DFT results

[HSE06+SOC] MgSeTe (Te fraction 0.875)/CdSeTe (Te fraction 0.625) interface, strained to MgTe (110): conduction-band edge of CdSe0.375Te0.625 above that of MgSe0.125Te0.875 = -1.182 eV, valence-band edge of MgSe0.125Te0.875 above that of CdSe0.375Te0.625 = -0.540 eV, computed band gap Eg of MgSe0.125Te0.875 = 2.784 eV, computed band gap Eg of CdSe0.375Te0.625 = 1.061 eV
[HSE06+SOC] GaN/AlN on GaN(0001): conduction-band edge of AlN above that of GaN = 1.364 eV, computed band gap Eg of GaN = 3.223 eV, computed band gap Eg of AlN = 5.080 eV [lab value: the interface of AlN with GaN: conduction band offset 1.8 eV (in size, approximate value)]
[HSE06+SOC] In0.0625Al0.625Ga0.3125N/GaN on ZnO(0001): conduction-band edge of GaN above that of In0.0625Al0.625Ga0.3125N = -0.533 eV, computed band gap Eg of In0.0625Al0.625Ga0.3125N = 3.950 eV, computed band gap Eg of GaN = 3.036 eV
[a dielectric-dependent hybrid+SOC] SrZr0.75Ge0.25O3/La0.5Y0.5ScO3 interface, strained to SrZr0.75Ge0.25O3 (001) (remark: this method failed a lab check: barrier for electrons): conduction-band edge of La0.5Y0.5ScO3 above that of SrZr0.75Ge0.25O3 = 0.673 eV
[HSE06+SOC] In0.3125Ga0.6875As/Al0.875Ga0.125As0.9375Sb0.0625 on GaAs(001): conduction-band edge of Al0.875Ga0.125As0.9375Sb0.0625 above that of In0.3125Ga0.6875As = 0.434 eV, valence-band edge of In0.3125Ga0.6875As above that of Al0.875Ga0.125As0.9375Sb0.0625 = 0.464 eV, computed band gap Eg of In0.3125Ga0.6875As = 0.878 eV, computed band gap Eg of Al0.875Ga0.125As0.9375Sb0.0625 = 1.78 eV
[HSE06+SOC] GaSb/InP0.625Sb0.375 on GaSb(110): conduction-band edge of InP0.625Sb0.375 above that of GaSb = -0.488 eV, valence-band edge of GaSb above that of InP0.625Sb0.375 = 0.427 eV, computed band gap Eg of GaSb = 0.593 eV, computed band gap Eg of InP0.625Sb0.375 = 0.532 eV
[HSE06+SOC] MgTe/Zn0.0625Cd0.9375Te on CdTe(001): conduction-band edge of Zn0.0625Cd0.9375Te above that of MgTe = -0.980 eV, valence-band edge of MgTe above that of Zn0.0625Cd0.9375Te = -0.686 eV, computed band gap Eg of MgTe = 2.935 eV, computed band gap Eg of Zn0.0625Cd0.9375Te = 1.268 eV
[HSE06+SOC] CdMgS (Cd fraction 0.0625)/ZnSe interface, strained to ZnSe (110): conduction-band edge of ZnSe above that of Cd0.0625Mg0.9375S = -0.461 eV, valence-band edge of Cd0.0625Mg0.9375S above that of ZnSe = -1.480 eV, computed band gap Eg of Cd0.0625Mg0.9375S = 4.265 eV, computed band gap Eg of ZnSe = 2.323 eV
[HSE06+SOC] In0.0625Ga0.9375As0.5625Sb0.4375/In0.75Al0.25As0.9375Sb0.0625 interface, strained to InP (001): conduction-band edge of In0.75Al0.25As0.9375Sb0.0625 above that of In0.0625Ga0.9375As0.5625Sb0.4375 = -0.215 eV, valence-band edge of In0.0625Ga0.9375As0.5625Sb0.4375 above that of In0.75Al0.25As0.9375Sb0.0625 = 0.326 eV, computed band gap Eg of In0.0625Ga0.9375As0.5625Sb0.4375 = 0.648 eV, computed band gap Eg of In0.75Al0.25As0.9375Sb0.0625 = 0.759 eV
[HSE06+SOC] AlGaAs (Al fraction 0.8125)/AlAsP (P fraction 0.3125) interface, strained to GaAs0.9375Sb0.0625 (001): conduction-band edge of AlAs0.6875P0.3125 above that of Al0.8125Ga0.1875As = -0.265 eV, valence-band edge of Al0.8125Ga0.1875As above that of AlAs0.6875P0.3125 = 0.192 eV, computed band gap Eg of Al0.8125Ga0.1875As = 1.957 eV, computed band gap Eg of AlAs0.6875P0.3125 = 1.885 eV
[HSE06+SOC] AlAsP (P fraction 0.875)/GaAsP (P fraction 0.625) interface, strained to AlAs0.1875P0.8125 (110): conduction-band edge of GaAs0.375P0.625 above that of AlAs0.125P0.875 = 0.593 eV, valence-band edge of AlAs0.125P0.875 above that of GaAs0.375P0.625 = -0.746 eV, computed band gap Eg of AlAs0.125P0.875 = 2.165 eV, computed band gap Eg of GaAs0.375P0.625 = 2.011 eV
[HSE06+SOC] ZnMgS (Zn fraction 0.125)/ZnCdS (Zn fraction 0.3125) interface, strained to GaAs (001): conduction-band edge of Zn0.3125Cd0.6875S above that of Zn0.125Mg0.875S = -1.072 eV, valence-band edge of Zn0.125Mg0.875S above that of Zn0.3125Cd0.6875S = -0.827 eV, computed band gap Eg of Zn0.125Mg0.875S = 4.251 eV, computed band gap Eg of Zn0.3125Cd0.6875S = 2.353 eV
[HSE06+SOC] In0.375Al0.625As0.25Sb0.75/AlAs0.25Sb0.75 on Al0.0625Ga0.9375Sb(001): conduction-band edge of AlAs0.25Sb0.75 above that of In0.375Al0.625As0.25Sb0.75 = -0.004 eV, valence-band edge of In0.375Al0.625As0.25Sb0.75 above that of AlAs0.25Sb0.75 = 0.199 eV, computed band gap Eg of In0.375Al0.625As0.25Sb0.75 = 1.180 eV, computed band gap Eg of AlAs0.25Sb0.75 = 1.375 eV
[HSE06+SOC] In0.1875Al0.3125Ga0.5N/GaN interface, strained to GaN (0001): conduction-band edge of GaN above that of In0.1875Al0.3125Ga0.5N = 0.142 eV, computed band gap Eg of In0.1875Al0.3125Ga0.5N = 3.08 eV, computed band gap Eg of GaN = 3.22 eV
[HSE06+SOC] InGaP (In fraction 0.9375)/GaAsSb (Sb fraction 0.625) interface, strained to In0.9375Ga0.0625P (001): conduction-band edge of GaAs0.375Sb0.625 above that of In0.9375Ga0.0625P = 0.224 eV, valence-band edge of In0.9375Ga0.0625P above that of GaAs0.375Sb0.625 = -0.972 eV, computed band gap Eg of In0.9375Ga0.0625P = 1.412 eV, computed band gap Eg of GaAs0.375Sb0.625 = 0.663 eV
[a dielectric-dependent hybrid+SOC] Sr0.5Pb0.5SnO3/Ba0.5Pb0.5Zr0.5Ge0.5O3 on NdScO3(001) (remark: this method failed a lab check: barrier for electrons): conduction-band edge of Ba0.5Pb0.5Zr0.5Ge0.5O3 above that of Sr0.5Pb0.5SnO3 = 0.985 eV
[HSE06+SOC] In0.25Al0.6875Ga0.0625As/InGaAs (In fraction 0.5) interface, strained to InP (001): conduction-band edge of In0.5Ga0.5As above that of In0.25Al0.6875Ga0.0625As = -0.749 eV, valence-band edge of In0.25Al0.6875Ga0.0625As above that of In0.5Ga0.5As = -0.299 eV, computed band gap Eg of In0.25Al0.6875Ga0.0625As = 1.70 eV, computed band gap Eg of In0.5Ga0.5As = 0.652 eV
[HSE06+SOC] In0.5Al0.5As0.625P0.375/In0.875Ga0.125As0.3125P0.6875 on InP(110): conduction-band edge of In0.875Ga0.125As0.3125P0.6875 above that of In0.5Al0.5As0.625P0.375 = -0.441 eV, valence-band edge of In0.5Al0.5As0.625P0.375 above that of In0.875Ga0.125As0.3125P0.6875 = -0.086 eV, computed band gap Eg of In0.5Al0.5As0.625P0.375 = 1.596 eV, computed band gap Eg of In0.875Ga0.125As0.3125P0.6875 = 1.068 eV
[HSE06+SOC] GaAs/AlGaAs (Al fraction 0.1875) interface, strained to GaAs (110): conduction-band edge of Al0.1875Ga0.8125As above that of GaAs = 0.124 eV, valence-band edge of GaAs above that of Al0.1875Ga0.8125As = 0.106 eV, computed band gap Eg of GaAs = 1.304 eV, computed band gap Eg of Al0.1875Ga0.8125As = 1.534 eV
[HSE06+SOC] In0.3125Ga0.6875P0.5625Sb0.4375/Al0.875Ga0.125As0.625Sb0.375 interface, strained to In0.4375Al0.5625As (001): conduction-band edge of Al0.875Ga0.125As0.625Sb0.375 above that of In0.3125Ga0.6875P0.5625Sb0.4375 = 0.242 eV, valence-band edge of In0.3125Ga0.6875P0.5625Sb0.4375 above that of Al0.875Ga0.125As0.625Sb0.375 = 0.329 eV, computed band gap Eg of In0.3125Ga0.6875P0.5625Sb0.4375 = 0.985 eV, computed band gap Eg of Al0.875Ga0.125As0.625Sb0.375 = 1.556 eV
[HSE06+SOC] ZnSTe (Te fraction 0.75)/Zn0.5Mg0.5S0.625Te0.375 interface, strained to ZnS0.25Te0.75 (001): conduction-band edge of Zn0.5Mg0.5S0.625Te0.375 above that of ZnS0.25Te0.75 = -0.005 eV, valence-band edge of ZnS0.25Te0.75 above that of Zn0.5Mg0.5S0.625Te0.375 = 0.706 eV, computed band gap Eg of ZnS0.25Te0.75 = 1.820 eV, computed band gap Eg of Zn0.5Mg0.5S0.625Te0.375 = 2.520 eV
[HSE06+SOC] Si/Si0.25Ge0.625Sn0.125 on Si0.75Ge0.25(001): conduction-band edge of Si0.25Ge0.625Sn0.125 above that of Si = 0.352 eV, valence-band edge of Si above that of Si0.25Ge0.625Sn0.125 = -0.926 eV, computed band gap Eg of Si = 0.961 eV, computed band gap Eg of Si0.25Ge0.625Sn0.125 = 0.387 eV
[HSE06+SOC] InGaP (In fraction 0.75)/In0.25Al0.75As0.875P0.125 interface, strained to GaAs (001): conduction-band edge of In0.25Al0.75As0.875P0.125 above that of In0.75Ga0.25P = 0.245 eV, valence-band edge of In0.75Ga0.25P above that of In0.25Al0.75As0.875P0.125 = -0.028 eV, computed band gap Eg of In0.75Ga0.25P = 1.615 eV, computed band gap Eg of In0.25Al0.75As0.875P0.125 = 1.832 eV
[HSE06+SOC] In0.3125Ga0.6875Sb/InAs0.5625Sb0.4375 on InAs0.5625Sb0.4375(001) (remark: a layer has next to no gap): conduction-band edge of InAs0.5625Sb0.4375 above that of In0.3125Ga0.6875Sb = -0.466 eV, valence-band edge of In0.3125Ga0.6875Sb above that of InAs0.5625Sb0.4375 = 0.285 eV, computed band gap Eg of In0.3125Ga0.6875Sb = 0.208 eV, computed band gap Eg of InAs0.5625Sb0.4375 = 0.028 eV